Computed values

* ordered Sr0.5Ca0.5Mg0.5Zn0.5 (space group F-43m, no. 216): DFT-r2SCAN absorption of a small sphere in water (400 to 700 nm) 33 μm²/μm³, absorption of a small sphere in water (700 to 1350 nm) 8.9 μm²/μm³
* ScNbMn4 (space group R3m, no. 160): DFT-r2SCAN absorption of a small sphere in water (400 to 700 nm) 13 μm²/μm³, absorption of a small sphere in water (700 to 1350 nm) 4.4 μm²/μm³
* La3Zn2Ga (space group Cmmm, no. 65): DFT-r2SCAN absorption of a small sphere in water (400 to 700 nm) 18 μm²/μm³, absorption of a small sphere in water (700 to 1350 nm) 4.3 μm²/μm³
* Ca2ScPt4Ge3 (space group P-4m2, no. 115): DFT-r2SCAN absorption of a small sphere in water (400 to 700 nm) 19 μm²/μm³, absorption of a small sphere in water (700 to 1350 nm) 8.6 μm²/μm³
* Zr5Si2Bi2 (space group Cmce, no. 64): DFT-r2SCAN absorption of a small sphere in water (400 to 700 nm) 14 μm²/μm³, absorption of a small sphere in water (700 to 1350 nm) 5.8 μm²/μm³
* TbAgSn (space group P63mc): DFT-r2SCAN absorption of a small sphere in water (400 to 700 nm) 13 μm²/μm³, absorption of a small sphere in water (700 to 1350 nm) 2.7 μm²/μm³
* ordered In0.4Ga0.6 (space group R-3m, no. 166): DFT-r2SCAN absorption of a small sphere in water (400 to 700 nm) 2.9 μm²/μm³, absorption of a small sphere in water (700 to 1350 nm) 0.81 μm²/μm³
* MgAlB4 (space group Pbam): DFT-r2SCAN absorption of a small sphere in water (400 to 700 nm) 26 μm²/μm³, absorption of a small sphere in water (700 to 1350 nm) 4.6 μm²/μm³